Fe3Ag [Pm-3m, No. 221]
functional: DFT-PBEsol
remark: doubtful
alloy formation energy referenced to the Fm-3m phases of silver and iron: 304.3 meV/atom